r2SCAN+rVV10 gives YAlO3(110) on rhombohedral Ga2O3(10-11), fit 3 a separation work of 2.51 J m⁻², a minimum interfacial distance of 1.91 Å and an interface dipole potential of -1.27 eV.
r2SCAN+rVV10 predicts that Fm-3m MgS(100) on P-31m PbSb2O6(10-12) has a separation work of 1.08 J m⁻², a minimum interfacial distance of 1.98 Å and an interface dipole potential of -0.778 eV.